First-principles data

Compound & Symmetry & System & Method & Volume [Å3/atom] \\
\hline
NbAgNi$_{4}$ & F$\bar{4}$3m, No. 216 & - & PET-OMat-S (machine-learned potential) & 12.8 \\
In$_{2}$Ga$_{2}$N$_{3}$As & Pmm2, No. 25 & ε$_{biax}$ = +1.2% in the (010) plane & HSE03 & 16.1 \\